r2SCAN predicts that RbNa2CuS2 in I4/mmm has a unit-cell volume of 323.6 Å³ and a number of formula units Z of 2. PBEsol gives Y2Cu3In in Cm a unit-cell volume of 226.8 Å³ and a number of formula units Z of 2. PBEsol gives silicon-I a unit-cell volume (8 atoms) of 160.6 Å³. r2SCAN+rVV10 gives Rb2Sn2O3 in R-3m a unit-cell volume (hexagonal axes, 21 atoms) of 477.5 Å³ and a volume per atom of 22.74 Å³.